{"compound": "(N2H6)Cl2", "space_group": "Pa-3", "method": "r²SCAN+rVV10", "electron density of states mass [m_e]": 0.72, "effective density of conduction states at 300 K [per cm³]": 1.5e+19, "distance to the next conduction band [eV]": 1.08, "hole mass [m_e]": 3.0, "hole density of states mass [m_e]": 9.7, "effective density of valence states at 300 K [per cm³]": 7.6e+20}
{"compound": "YInVCl6", "space_group": "P-31c", "method": "r²SCAN+U+rVV10", "electron density of states mass [m_e]": 4.5, "effective density of conduction states at 300 K [per cm³]": 2.4e+20, "distance to the next conduction band of its spin [eV]": 0.03, "hole mass [m_e]": 15, "hole density of states mass [m_e]": 12, "effective density of valence states at 300 K [per cm³]": 1.1e+21}
{"compound": "Mg2MnSnO6", "space_group": "R3", "method": "r²SCAN+U", "electron density of states mass [m_e]": 4.3, "effective density of conduction states at 300 K [per cm³]": 2.3e+20, "distance to the next conduction band of its spin [eV]": 0.48, "distance to the conduction bottom of the other spin [eV]": 0.91, "hole mass [m_e]": 8.4, "hole density of states mass [m_e]": 16}
{"compound": "K3Sc2MoO6", "space_group": "C2/m", "method": "r²SCAN+U", "electron density of states mass [m_e]": 3.8, "effective density of conduction states at 300 K [per cm³]": 1.9e+20, "distance to the next conduction band of its spin [eV]": 0.48, "hole mass [m_e]": 4.3, "hole density of states mass [m_e]": 9.8, "effective density of valence states at 300 K [per cm³]": 7.7e+20}
{"compound": "CeCmZr2O7", "space_group": "Imma", "method": "r²SCAN+U", "electron density of states mass [m_e]": 0.74, "effective density of conduction states at 300 K [per cm³]": 1.6e+19, "distance to the next conduction band of its spin [eV]": 0.51, "hole density of states mass [m_e]": 20, "effective density of valence states at 300 K [per cm³]": 2.3e+21, "distance to the next valence band of its spin [eV]": 1.83}
{"compound": "Li2AgBrCl2", "space_group": "Cmc2_1", "method": "r2SCAN meta-GGA", "electron density of states mass [m_e]": 0.47, "effective density of conduction states at 300 K [per cm³]": 8e+18, "distance to the next conduction band [eV]": 1.39, "hole mass [m_e]": 2.4, "hole density of states mass [m_e]": 15, "effective density of valence states at 300 K [per cm³]": 1.5e+21}
{"compound": "CsTlGeF6", "space_group": "P312", "method": "r2SCAN meta-GGA", "electron density of states mass [m_e]": 1.2, "effective density of conduction states at 300 K [per cm³]": 3.3e+19, "distance to the next conduction band [eV]": 1.89, "hole mass [m_e]": 6.3, "hole density of states mass [m_e]": 10, "effective density of valence states at 300 K [per cm³]": 8.3e+20}
{"compound": "Ag2FeGeS4", "space_group": "I-42m", "method": "r2SCAN meta-GGA", "electron density of states mass [m_e]": 4.4, "effective density of conduction states at 300 K [per cm³]": 2.3e+20, "distance to the next conduction band of its spin [eV]": 0.16, "hole mass [m_e]": 4.1, "hole density of states mass [m_e]": 7.2, "effective density of valence states at 300 K [per cm³]": 4.9e+20}
{"compound": "Fr3PuF7", "space_group": "Cm", "method": "r2SCAN meta-GGA", "electron density of states mass [m_e]": 23, "effective density of conduction states at 300 K [per cm³]": 2.7e+21, "distance to the next conduction band of its spin [eV]": 0.14, "distance to the conduction bottom of the other spin [eV]": 0.90, "hole mass [m_e]": 31, "hole density of states mass [m_e]": 17}
{"compound": "Rb6CaO4", "space_group": "P6_3mc", "method": "r2SCAN meta-GGA", "electron density of states mass [m_e]": 0.53, "effective density of conduction states at 300 K [per cm³]": 9.6e+18, "distance to the next conduction band [eV]": 1.31, "hole mass [m_e]": 4.2, "hole density of states mass [m_e]": 3.9, "effective density of valence states at 300 K [per cm³]": 1.9e+20}
{"compound": "Bi2Po2S", "space_group": "R-3m", "method": "r²SCAN+rVV10", "electron density of states mass [m_e]": 0.053, "effective density of conduction states at 300 K [per cm³]": 3e+17, "distance to the next conduction band [eV]": 0.98, "hole mass [m_e]": 0.14, "hole density of states mass [m_e]": 0.13, "effective density of valence states at 300 K [per cm³]": 1.2e+18}
{"compound": "Li4PbPdO6", "space_group": "C2", "method": "r2SCAN meta-GGA", "electron density of states mass [m_e]": 2.6, "effective density of conduction states at 300 K [per cm³]": 1.1e+20, "distance to the next conduction band [eV]": 0.31, "hole mass [m_e]": 2.8, "hole density of states mass [m_e]": 6.9, "effective density of valence states at 300 K [per cm³]": 4.5e+20}
{"compound": "MgIn2Te2Se2", "space_group": "C2", "method": "r²SCAN+rVV10", "electron density of states mass [m_e]": 0.19, "effective density of conduction states at 300 K [per cm³]": 2.1e+18, "distance to the next conduction band [eV]": 0.80, "hole mass [m_e]": 0.47, "hole density of states mass [m_e]": 1.3, "effective density of valence states at 300 K [per cm³]": 3.6e+19}
{"compound": "Hf3TiSe8", "space_group": "R-3m", "method": "r²SCAN+rVV10", "electron density of states mass [m_e]": 1.4, "effective density of conduction states at 300 K [per cm³]": 4.3e+19, "distance to the next conduction band [eV]": 0.00, "hole mass [m_e]": 0.30, "hole density of states mass [m_e]": 0.80, "effective density of valence states at 300 K [per cm³]": 1.8e+19}
{"compound": "tetragonal BaBi4Ti4O15", "method": "r2SCAN meta-GGA", "electron density of states mass [m_e]": 2.0, "effective density of conduction states at 300 K [per cm³]": 7e+19, "distance to the next conduction band [eV]": 0.00, "hole mass [m_e]": 1.7, "hole density of states mass [m_e]": 2.4, "effective density of valence states at 300 K [per cm³]": 9.2e+19}
{"compound": "Ba2PuHfO6", "space_group": "R-3", "method": "r2SCAN meta-GGA", "electron density of states mass [m_e]": 28, "effective density of conduction states at 300 K [per cm³]": 3.8e+21, "distance to the next conduction band of its spin [eV]": 0.00, "hole density of states mass [m_e]": 37, "effective density of valence states at 300 K [per cm³]": 5.7e+21, "distance to the next valence band of its spin [eV]": 0.18}